1. Bi₂S₂Te in C2/m, +1.5% uniaxial strain along [100]: rev-vdW-DF2 lowest optical phonon frequency at Γ (imaginary shown as negative) 46.00 1/cm
2. BaHBr(101) on an AlGaAs₂(100) [zincblende (110)] substrate: r²SCAN+rVV10 with HSE06 band edges valence band offset ΔE_v (positive if lower in the substrate) -2.42 eV, conduction band offset ΔE_c (positive if lower in the substrate) -0.0873 eV